r2SCAN + spin-orbit coupling gives CsRbAl2As2O7 (Imm2) a r2SCAN gap with SOC of 4.13 eV.

DFT-r2SCAN gives the (10-1) surface plane of Li2SeO4·H2O (P21, #4) (outermost layer H, subsurface H, half a layer of O and LiO, from the bulk band edges) a conduction band minimum below the vacuum level of 2.03 eV.

r2SCAN+rVV10 gives S6 Ti1 Zr2 (C2/m, #12) an absolute value of the nuclear quadrupole coupling constant of titanium of 10.8 MHz and a highest-frequency Ti NQR line of 2.31 MHz.

r2SCAN+U gives K3MgPu2O9 (Cm) a total magnetic moment per atom of 0.07 μB per atom.